First-principles data

crystal & symmetry & theory & interband contribution to ε$_{2}$ at 0.5 eV & interband contribution to ε$_{2}$ at 0.75 eV & interband contribution to ε$_{2}$ at 1 eV & interband contribution to ε$_{2}$ at 1.25 eV & interband contribution to ε$_{2}$ at 1.5 eV & interband contribution to ε$_{2}$ at 2 eV \\
\hline
Sr$_{2}$Ag$_{6}$Zn$_{3}$ & R-3c & DFT (r2SCAN) & 77 & 46 & 28 & 24 & 21 & 12 \\